DFT results

| crystal | method | work per unit area to separate the interface into two free surfaces [J/m^2] | shortest interatomic distance across the interface [Å] | work function difference (Na minus Y5Ge3) [eV] |
|---|---|---|---|---|
| film of cubic Na(100) on hexagonal Y5Ge3(10-10) | r2SCAN+rVV10 | 0.937 | 2.97 | -0.342 |